Q: What does r2SCAN+rVV10 give for rhombohedral Br4 Eu1 Sn1 [R-3m]?
A: The ΔEQ(¹¹⁹Sn) is 0.17 mm/s.